DFT results

r2SCAN+U predicts that Y2MgVO6 (C2/m) has a total spin moment per formula unit of 0.00 μB.

DFT-PBEsol gives Sr2Nb2O7 (Fd-3m) a net moment of 0.00 μB/formula unit.

DFT (r2SCAN) predicts that CsVOF3 (Pbam) has a net magnetic moment of 0.00 μB per formula unit.

DFT (r2SCAN) predicts that LaMg3Ni (P21/m) has a total magnetic moment of 0.00 μB per formula unit.

DFT (r2SCAN) gives YTa2N2 (P-3m1, #164) a net magnetic moment per f.u. of 0.00 μ_B.

DFT (r2SCAN) predicts that ScTi4In5 (P4/mmm, #123) (remark: doubtful; other calculations of this phase find no net moment) has a total magnetic moment of 1.43 μB per formula unit.

DFT (r2SCAN) predicts that RbKAl2Ge2 (R3m) has a magnetic moment of 0.00 μB per formula unit.

DFT (r2SCAN) gives KCl2F8 (I422, #97) a net magnetic moment of 1.00 μB per formula unit.